cerussite (PbCO3) [Pnma, no. 62], fluorine on the oxygen site, 8d (0.09, 0.04, 0.82), at the defect's most favourable chemical potentials by r2SCAN with HSE06 band edges → formation energy with Fermi level in mid gap 1.12 eV
SrBe3O4 [P-62c, no. 190], vacancy on the strontium sublattice, growth conditions giving the lowest defect formation energy by r2SCAN with HSE06 band edges (remark: further charges may be stable) → formation energy with Fermi level in mid gap 1.50 eV
Cu2ZnIn2S5 [Cm, no. 8], vacancy on the sulfur sublattice, 2a position (0.5, 0, 0.77), optimal growth conditions for forming this defect by r2SCAN with HSE06 band edges (remark: further charges may be stable) → formation energy with Fermi level in mid gap 1.35 eV
WMo3Se2S6 [P-6m2], Se vacancy, in the growth that favours it most by r2SCAN+rVV10 with HSE06 band edges → formation energy with Fermi level in mid gap 1.41 eV
ScInS3 [Cmc21], In vacancy, in the growth that favours it most by r2SCAN+rVV10 with HSE06 band edges → formation energy with Fermi level in mid gap 1.92 eV
ScAlCO [P63mc], O vacancy, in the growth that favours it most by r2SCAN with HSE06 band edges (remark: further charges may be stable) → formation energy with Fermi level in mid gap 0.69 eV
Ga7BN8 [Cm, no. 8], boron antisite on the nitrogen site, 4b lattice site, (x, y, z) = (0.08, 0.28, 0.53), growth limit where this defect forms most easily by r2SCAN with HSE06 band edges (remark: further charges may be stable) → formation energy with Fermi level in mid gap 4.45 eV
ZrO2 [P42/nmc], Cl on O's site, in the growth that favours it most by r2SCAN with HSE06 band edges (remark: further charges may be stable) → formation energy with Fermi level in mid gap 1.29 eV